Calculated properties

Crystal  Space group  Theory  Result  expt.
HfAs  P63/mmc, No. 194  GGA-PBE  net magnetic moment μ 0.00 μ_B/atom  -
KCu2AsS4  I-42m, No. 121  r²SCAN  high-frequency dielectric constant ε∞ 7.71; frequency of the lowest-lying optical mode 54 1/cm; highest Γ-point phonon frequency including LO–TO splitting 401 1/cm; vibrational frequency of copper moving in phase with its own copies 93 1/cm  -
BaCaS2  R-3m  r2SCAN+rVV10  density ρ 3.65 g/cc; formation energy with respect to competing phases 50 meV atom⁻¹; cohesion energy 5.07 eV per atom  -
CaTiO3  R-3c  r²SCAN  density ρ 4.03 g/cc; formation energy with respect to competing phases 14 meV atom⁻¹; cohesion energy 6.48 eV per atom  CaTiO3 (Pnma): density 4.02 g/cm³ (298 K)